Zr19N20 (P21/m) | r²SCAN | volume of the unit cell (Z = 2) 961.7 Å³ | volume per atom 12.33 Å³
Mg30CuCaO32 (P4/mmm) | r²SCAN | volume of the unit cell 604.8 Å³ | number of atoms in the cell 64 | volume per atom 9.450 Å³
Be2GeSiP4 (I-4) | HSE06 | volume of the unit cell 271.5 Å³ | number of formula units Z 2
ZnB6N6 (P-62m) | r²SCAN | volume of the unit cell 890.8 Å³ | number of atoms in the cell 78
Pd2Co3O7 (P3) | r²SCAN | volume of the unit cell (36 atoms) 350.3 Å³
In2Cu (Fm-3m) | MS-PBEl | volume of the unit cell (Z = 4) 250.0 Å³
ZnCdO2 (Pmc21) | SevenNet-l3i5 (machine-learned potential) | volume of the unit cell 116.8 Å³ | number of formula units Z 2 | volume per atom 14.60 Å³
Co3B (P-3m1) | GGA-PBE | volume of the unit cell 38.25 Å³ | number of atoms in the cell 4
Ga2Au2Pd3 (C2/m) | HISS | volume of the unit cell (14 atoms) 223.6 Å³ | volume per atom 15.97 Å³
NaTbO2 (I41/amd) | LDA+U | volume of the unit cell (Z = 4) 211.3 Å³ | volume per atom 13.21 Å³
Ge5S2Se4Te4 (P3m1) | r2SCAN+D3(BJ) | volume of the unit cell 362.9 Å³ | number of atoms in the cell 15
Na2MnSnSe4 (I-4) | GGA-PBEsol | volume of the unit cell 450.0 Å³ | number of atoms in the cell 16 | volume per atom 28.12 Å³
TlYSe2 (R-3m) | SevenNet-l3i5 (machine-learned potential) | volume of the unit cell (hexagonal axes) 356.4 Å³ | number of atoms in the cell 12 | volume per atom 29.70 Å³
triclinic Cr2K2O7 | r²SCAN | volume of the unit cell 720.3 Å³ | number of atoms in the cell 44
cinnabar-type HgTe | GGA-PBEsol | volume of the unit cell 179.0 Å³ | number of formula units Z 3
NbTaC2 (R-3m) | MACE-MPA-0 (machine-learned potential) | volume of the unit cell (hexagonal axes) 135.9 Å³ | number of atoms in the cell 12 | volume per atom 11.32 Å³